DFT results

Task: estimate the r2SCAN and r2SCAN+rVV10 result for C10H10LiNO3 (space group C2).
Answer: static dielectric constant 4

Q: What does PBE0 give for Ca4HfTi3Si4O20 (space group P-1)?
A: The static dielectric constant is 28.

Q: What does GGA-PBEsol give for Cs2Pb2BrCl5 (space group Cm)?
A: The static dielectric constant is 16.

Q: What does PBEsol+U give for Ca2GaIrO6 (space group C2/m)?
A: The static dielectric constant is 29.

Q: What does r²SCAN give for SrLaTa2O3N3 (space group P1)?
A: The static dielectric constant is 103.

Task: estimate the GGA-PBEsol result for K2HfTeO6 (space group Fm-3m).
Answer: static dielectric constant 16

Task: estimate the r2SCAN and r2SCAN+rVV10 result for K2MgCl4 (space group I4/mmm).
Answer: static dielectric constant 8

Task: estimate the GGA-PBEsol result for CuAl3As2Se2 (space group P-4m2) (remark: doubtful).
Answer: static dielectric constant 11

Task: estimate the r2SCAN and r2SCAN+rVV10 result for Ba4BiPO (space group I4mm).
Answer: static dielectric constant 33

Task: estimate the r²SCAN result for GeSi2O6 (space group C2).
Answer: static dielectric constant 5

Task: estimate the GGA-PBEsol result for ScYSe3 (space group P21/m) (remark: doubtful).
Answer: static dielectric constant 18

Q: What does r2SCAN+rVV10 and HSE06 give for 1T-Gd2CCl2 (space group P-3m1)?
A: The static dielectric constant is 38.

Task: estimate the r²SCAN result for Sr2CaUO6 (space group P21/c).
Answer: static dielectric constant 14

Q: What does r²SCAN give for NaN3 (sodium azide) (space group R-3m)?
A: The static dielectric constant is 5.
Experimentally, it has a static permittivity of 6.4.

Task: estimate the r²SCAN result for cubic BZO (space group Pm-3m) (-1% biaxial strain in the (110) plane).
Answer: static dielectric constant 51
When unstrained BaZrO3 (perovskite, Pm-3m) is measured, the static permittivity is 40 (ceramic).

Q: What does r²SCAN give for Sn2HfGeN4 (space group Cm) (+2% uniaxial strain along [010])?
A: The static dielectric constant is 20.